Computed values

* orthorhombic intermetallic GdNi (Cmcm, #63): r²SCAN unscreened plasma energy of free electrons 4.22 eV, least unscreened plasma energy over polarisations 3.35 eV, lowest plasmon 12.74 eV, plasmonic quality −ε1/ε2 at 633 nm 0.13, sunlight absorbed by an opaque piece 41 %, daylight through a 10 nm film 25 %
* rhombohedral intermetallic VGa₁₂Al₆ (R-3, #148): r²SCAN unscreened plasma energy of free electrons 4.70 eV, lowest plasmon 14.48 eV, plasmonic quality −ε1/ε2 at 633 nm 0.48, sunlight absorbed by an opaque piece 25 %, daylight through a 10 nm film 10 %, width of hyperbolic range 0.00 eV
* Y3ZnIn3Ge2 (P-62m): r²SCAN unscreened plasma energy of free electrons 2.69 eV, lowest plasmon 13.63 eV, sunlight absorbed by an opaque piece 41 %, daylight through a 10 nm film 17 %, width of hyperbolic range 0.00 eV, mean interband ε2 from 800 to 2500 nm 38
* cubic In₃S₄ (indium sulfide) (Fd-3m, #227): r²SCAN unscreened plasma energy of free electrons 3.55 eV, lowest plasmon 1.43 eV, width of clear window above plasmon 1.24 eV, sunlight absorbed by an opaque piece 64 %, daylight through a 10 nm film 90 %, mean interband ε2 from 800 to 2500 nm 1.9
* MgCu2 (P63/mmc): r²SCAN unscreened plasma energy of free electrons 7.09 eV, least unscreened plasma energy over polarisations 6.46 eV, lowest plasmon 11.01 eV, plasmonic quality −ε1/ε2 at 633 nm 1.9, sunlight absorbed by an opaque piece 17 %, daylight through a 10 nm film 36 %
* orthorhombic intermetallic Sc₂Zn₅In (Cmcm, #63): r²SCAN unscreened plasma energy of free electrons 3.61 eV, least unscreened plasma energy over polarisations 2.85 eV, lowest plasmon 12.92 eV, plasmonic quality −ε1/ε2 at 633 nm 0.45, sunlight absorbed by an opaque piece 40 %, daylight through a 10 nm film 34 %
* tetragonal intermetallic MgAg₂Au₉ (P4/mmm, #123): r²SCAN unscreened plasma energy of free electrons 7.52 eV, least unscreened plasma energy over polarisations 7.24 eV, plasmonic quality −ε1/ε2 at 633 nm 4.2, sunlight absorbed by an opaque piece 19 %, daylight through a 10 nm film 58 %, width of hyperbolic range 0.00 eV
* monoclinic Sc₂HfZrP₄ (scandium hafnium zirconium phosphide) (P2/m, #10): r²SCAN unscreened plasma energy of free electrons 5.28 eV, least unscreened plasma energy over polarisations 5.07 eV, lowest plasmon 18.61 eV, sunlight absorbed by an opaque piece 52 %, daylight through a 10 nm film 42 %, width of hyperbolic range 0.00 eV
* tetragonal intermetallic YTaRu₂ (P4/mmm, #123): r²SCAN unscreened plasma energy of free electrons 3.53 eV, least unscreened plasma energy over polarisations 3.43 eV, lowest plasmon 12.40 eV, sunlight absorbed by an opaque piece 45 %, daylight through a 10 nm film 18 %, width of hyperbolic range 0.00 eV
* Ca3MgIn12 (P4/mmm): r²SCAN unscreened plasma energy of free electrons 6.52 eV, least unscreened plasma energy over polarisations 5.46 eV, lowest plasmon 11.47 eV, plasmonic quality −ε1/ε2 at 633 nm 1.9, sunlight absorbed by an opaque piece 16 %, daylight through a 10 nm film 20 %
* orthorhombic intermetallic La₃Pt₄Al₄ (Immm, #71): r²SCAN unscreened plasma energy of free electrons 3.49 eV, least unscreened plasma energy over polarisations 3.05 eV, lowest plasmon 13.79 eV, plasmonic quality −ε1/ε2 at 633 nm 0.14, sunlight absorbed by an opaque piece 44 %, daylight through a 10 nm film 31 %
* monoclinic intermetallic Pt₂CuAu (C2/m, #12): r²SCAN unscreened plasma energy of free electrons 6.67 eV, least unscreened plasma energy over polarisations 5.58 eV, plasmonic quality −ε1/ε2 at 633 nm 0.62, sunlight absorbed by an opaque piece 29 %, daylight through a 10 nm film 24 %, width of hyperbolic range 0.00 eV